Formula  Symmetry  Functional  Undoped Seebeck coefficient (best conducting, 900 K) [μV/K]  Undoped Seebeck coefficient (second, 900 K) [μV/K]  Undoped Seebeck coefficient (third, 900 K) [μV/K]
Sb2S3 (antimony sulfide)  C2/m, monoclinic  HSE06 with spin–orbit coupling  -490  -361  -386